Computed values

## FeHfPd₆ (space group #123)
DFT (LDA) results
volume of the conventional unit cell: 115.0 Å³
number of formula units Z: 1
volume per atom: 14.37 Å³

## YSn2N3 (space group P-3m1)
PET-OMat-S (machine-learned potential) results
unit cell volume (6 atoms): 88.47 Å³

## Nb₆O₁₁Si₂ (space group #12)
DFT (r2SCAN) results
cell volume V (Z = 2): 454.5 Å³
volume per atom: 11.96 Å³

## Cd₃MgS₄ (space group #115)
DFT (PBE) results
unit cell volume: 202.7 Å³
number of formula units Z: 1

## Au₃Pt₅ (space group #166)
DFT (r2SCAN) results
cell volume V (hexagonal axes, Z = 3): 385.7 Å³

## CsH2SbO4 (space group P21)
revPBE results
volume of the conventional unit cell: 316.6 Å³
number of atoms in the cell: 16

## MoC (space group P3m1)
PET-OMat-S (machine-learned potential) results
volume of the conventional unit cell (Z = 10): 238.9 Å³

## ScPd2Li (space group Fm-3m)
MS2 results
unit-cell volume: 250.2 Å³
number of formula units Z: 4
volume per atom: 15.64 Å³

## Hf₃O₈Zr (space group #111)
DFT (r2SCAN) results
cell volume V: 133.7 Å³
number of formula units Z: 1

## Mn₄PaS₈Sn (space group #160)
DFT (r2SCAN) results
volume of the unit cell (hexagonal axes, 42 atoms): 924.4 Å³

## reidite-type HfO₄Si
DFT (r2SCAN) results
unit-cell volume: 233.0 Å³
number of formula units Z: 4

## MgNi₂P (space group #62)
DFT (r2SCAN) results
volume of the unit cell: 200.8 Å³
number of formula units Z: 4

## AlCa₂Li (space group #225)
DFT (r2SCAN) results
unit-cell volume: 443.3 Å³
number of formula units Z: 4

## O₁₂P₃RbTi₂ (space group #167)
BLYP results
unit cell volume (hexagonal axes, 108 atoms): 1498 Å³
volume per atom: 13.87 Å³

## C15 Co₂Nb (space group #227)
DFT (PBE) results
unit cell volume (24 atoms): 303.2 Å³

## GaZn₅ (space group #164)
vdW-DF3-opt2 results
volume of the unit cell: 90.44 Å³
number of atoms in the cell: 6

## Ga3AlNSbAs2 (space group Pm)
PET-MAD-S 1.6 (machine-learned potential) results
cell volume V (8 atoms): 164.7 Å³
volume per atom: 20.59 Å³

## SrTl₃ (space group #221)
DFT (r2SCAN) results
unit cell volume (Z = 1): 120.9 Å³
volume per atom: 30.22 Å³

## HfS2 (space group Cmc21)
PET-OMAD-S+D3(BJ) (machine-learned potential) results
cell volume V: 246.6 Å³
number of formula units Z: 4

## Ag₂MgMn₂O₆ (space group #148)
DFT (r2SCAN) results
volume of the unit cell (hexagonal axes): 377.8 Å³
number of atoms in the cell: 33

## IrCoNiAl3 (space group P3m1)
DFT (PBE) results
unit cell volume (6 atoms): 75.94 Å³

## zinc-blende GaSb (space group F-43m)
PET-MAD-S 1.6 (machine-learned potential) results
cell volume (Z = 4): 231.3 Å³

## AgPdSi₂Sr (space group #119)
hybrid DFT (HSE06) results
conventional cell volume: 192.6 Å³
number of formula units Z: 2

## Rb2YGaBr6 (space group R-3)
PET-OMAD-S (machine-learned potential) results
cell volume (hexagonal axes): 1068 Å³
number of atoms in the cell: 30

## Al₂GeS (space group #122)
DFT (r2SCAN) results
unit-cell volume: 350.2 Å³
number of atoms in the cell: 16

## CuGeZr (space group #194)
DFT (r2SCAN) results
unit-cell volume (6 atoms): 97.98 Å³

## FeLiO₄V (space group #63)
DFT (PBEsol) results
volume of the unit cell: 293.6 Å³
number of formula units Z: 4

## AgAl₆Hf₄Zn (space group #12)
DFT (PBEsol) results
conventional cell volume (Z = 2): 405.9 Å³

## Ag₃GeS₄ (space group #121)
hybrid DFT (HSE06) results
unit cell volume (16 atoms): 361.9 Å³
volume per atom: 22.62 Å³

## MoTiZr (space group #156)
DFT (r2SCAN) results
conventional cell volume: 54.25 Å³
number of formula units Z: 1
volume per atom: 18.08 Å³

## Bi₂K₂PbSn (space group #156)
HISS results
unit-cell volume (Z = 1): 235.8 Å³

## Al₅As₃Se₃ (space group #25)
hybrid DFT (HSE06) results
volume of the unit cell: 264.8 Å³
number of atoms in the cell: 11